Simulation summary

| compound | symmetry | theory | result |
|---|---|---|---|
| HgSiBi2 | P3m1, No. 156 | PET-MAD-S 1.6 (machine-learned potential) | unit cell volume 139.6 Å³; number of formula units Z 1 |
| vacancy-ordered double perovskite rubidium hexachlorostannate(IV) | Fm-3m, No. 225 | DFT-PBEsol | volume of the unit cell (Z = 4) 1031 Å³; volume per atom 28.65 Å³ |
| WHfLi2O6 | R3, No. 146 | DFT-PBE | conventional cell volume (hexagonal axes) 329.0 Å³; number of atoms in the cell 30; volume per atom 10.97 Å³ |
| Hg3SeTe2 | P63mc, No. 186 | DFT (r2SCAN) | conventional cell volume 402.6 Å³; number of atoms in the cell 12 |